Computed values

Compound, Symmetry, System, lab value, Functional, Remark, Result
tetragonal BaFe2As2, I4/mmm, -, -, PBE, -, net magnetic moment μ 0.0 μ_B/atom
CrVO4-type InPO4, Cmcm, "gap: HSE06, wavelength: 589, thickness: 500", "refractive index = 1.608 (orthorhombic, least principal value)", "r2SCAN with independent particles and HSE06's gap, at long wavelengths", -, long-wavelength refractive index (IPA) 1.71; static birefringence Δn (IPA) 0.047
Na3Li4Be3Cl13, P63, -, -, PBEsol, -, density ρ 1.96 g cm⁻³
Cr3Ge2, P-6m2, -, -, r2SCAN, -, density of states within about 0.4 eV of the Fermi energy 0.702 states/eV per atom
Rb2KAu3P2, R-3m, -, -, r2SCAN+rVV10, -, density ρ 6.42 g cm⁻³; energy above the lowest-energy combination of other phases 26 meV atom⁻¹; E_coh per atom 3.17 eV per atom
Ba2InVO6, Fm-3m, -, -, PBEsol, -, volume per atom 13 Å^3/atom
GdMgTl, P63/mmc, -, -, PBE, -, highest magnetic moment on any atom 7.14 μ_B; μ0M 1.09 T; magnitude of the spin polarisation P at the Fermi energy 42 %; min(E_non-FM) − EFM 1 meV per magnetic atom
ZrFeSi, Pnma, -, -, PBE, -, density ρ 6.51 g cm⁻³; energy above the lowest-energy combination of other phases -35 meV atom⁻¹; E_coh per atom 5.99 eV per atom; DOS at the Fermi level 0.44 per eV per atom
Pt2O3F2, C2/m, -, -, r2SCAN, -, E_f -0.8 eV per atom
LaY2C, R-3m, -, -, PBE, -, highest magnetic moment on any atom 0.18 μ_B; μ0M 0.07 T; magnitude of the spin polarisation P at the Fermi energy 5 %; min(E_non-FM) − EFM 1 meV per magnetic atom
Gd3Mg8Bi8, R-3m, -, -, r2SCAN+rVV10, -, net magnetic moment μ 0.4 μ_B/atom
SnGeSe2, P21/m, "sheet, 1 layer", -, rev-vdW-DF2, doubtful, energy of cleavage 0.5 J/m2
RbH2PO4, P1, -, -, HSE06, -, calculated minimum direct energy gap 6.97 eV
K2MnS2, Ibam, -, -, r2SCAN, -, density ρ 2.46 g cm⁻³; energy above the lowest-energy combination of other phases -48 meV atom⁻¹; E_coh per atom 3.52 eV per atom
KAsO2, Pbcm, "(100) biaxial strain, ε = -2%", -, PBE0@PBE, -, calculated minimum direct band gap 5.763 eV
MnPdF4, P21/c, -, -, r2SCAN+U, -, highest magnetic moment on any atom 4.21 μ_B; μ0M 0.47 T; min(E_non-FM) − EFM -71 meV per magnetic atom
hcp Sn, -, -, -, PBE+D3(BJ), doubtful, avg. Fermi velocity vF 12.47 10⁵ m/s
hexagonal WC, P-6m2, -, -, PBEsol, -, "density of states within about 0.2 eV of the Fermi energy 0.145 states/eV per atom; Drude ħω_p (rms average over x, y and z) 3.315 eV; intraband plasma frequency ωp (E ∥ ab) 3.352 eV; c-axis Drude plasma frequency 3.240 eV; ρ × λ (directional average) 24.80 10⁻¹⁶ Ω m²; basal-plane resistivity scaling figure of merit (ρ0λ) 23.50 10⁻¹⁶ Ω m²"
Zr3Se4S2, C2/m, -, -, HSE06, -, calculated minimum direct energy gap 1.96 eV
"Ba in Ga20In16N36 (400 nm thick, doping 1E17 cm-3)", -, -, -, "HSE06 with charge correction, band edges from PBE+U corrected to HSE06", -, transition level referenced to the VBM 1.100 eV
AgAuF8, C2/m, -, -, PBE, -, density ρ 4.71 g cm⁻³; energy above the lowest-energy combination of other phases 16 meV atom⁻¹; E_coh per atom 2.38 eV per atom
GeSiCSn, P3m1, "(0001) biaxial strain, ε = +2.4%", -, HSE06, doubtful: it includes the strain energy of another functional's geometry, E_strain 27.15 meV atom⁻¹
skippenite (Bi2TeSe2), -, -, -, "r2SCAN, of the electrons alone, at long wavelengths", -, linear birefringence 1.028; index of refraction 4.337
As4Se4BrClI2, -, nanosheet, -, PBE, -, calculated minimum direct band gap 1.406 eV